Formula; Symmetry; Theory; Result
rhombohedral GaCdPS; R3m; r2SCAN; "density 4.52 g/cm³; energy above competing phases 39 meV/atom; cohesive energy 3.19 eV/atom"
trigonal YCr₂O₆ (yttrium chromium oxide); P-31m; r2SCAN+U; density 4.72 g/cm³